## ZrZnV (space group Fd$\bar{3}$m), statistically disordered mixed crystal
DFT-r2SCAN results
mean sizes of spin moments in atomic spheres (Zr): 0.22 μB
mean sizes of spin moments in atomic spheres (V): 1.27 μB

## FeRhMnAl (space group I4mm), statistically disordered mixed crystal
DFT-r2SCAN results
mean sizes of spin moments in atomic spheres (Fe): 2.55 μB
mean sizes of spin moments in atomic spheres (Rh): 0.06 μB
mean sizes of spin moments in atomic spheres (Mn): 3.57 μB

## Sr2Mo0.75Ru0.25O4 (space group I4/mmm), random alloy
r2SCAN+U results
remark: One of its two starts of the spins gave no result, and may have been far lower, so its energies are only upper limits
mean sizes of spin moments in atomic spheres (Mo): 0.89 μB
mean sizes of spin moments in atomic spheres (Ru): 0.63 μB

## Fe$_{0.5}$Ni$_{0.5}$Ta$_2$O$_6$ (space group P4$_2$/mnm), statistically disordered mixed crystal
r2SCAN+U results
mean sizes of spin moments in atomic spheres (Fe): 3.48 μB
mean sizes of spin moments in atomic spheres (Ni): 1.72 μB

## Ni0.875Mg0.125MoO4 (space group P2/c), random alloy
r2SCAN+U results
mean sizes of spin moments in atomic spheres (Ni): 1.69 μB

## Ru0.5Ti0.5O2 (space group P42/mnm), random alloy
DFT-r2SCAN results
mean sizes of spin moments in atomic spheres (Ru): 0.96 μB

## LaAl$_{0.5}$Cu$_{0.5}$O$_3$ (space group R$\bar{3}$c), statistically disordered mixed crystal
DFT-r2SCAN results
mean sizes of spin moments in atomic spheres (Cu): 0.86 μB
mean sizes of spin moments in atomic spheres (O): 0.06 μB